{"compound": "AlCoRuZr", "space_group": "F-43m", "method": "DFT (PBEsol)", "conventional cell volume [Å³]": 228.7, "number of atoms in the cell": 16}
{"compound": "F6FeFr2Tl", "space_group": "Fm-3m", "method": "r2SCAN+U", "conventional cell volume [Å³]": 805.6, "number of formula units Z": 4, "volume per atom [Å³]": 20.14}
{"compound": "In2Se2BrI", "space_group": "Cm", "method": "SCAN+rVV10", "conventional cell volume [Å³]": 395.0, "number of atoms in the cell": 12}
{"compound": "Cd2TeSe", "space_group": "P-4m2", "method": "bond-order (force field)", "conventional cell volume [Å³]": 122.5, "number of atoms in the cell": 4}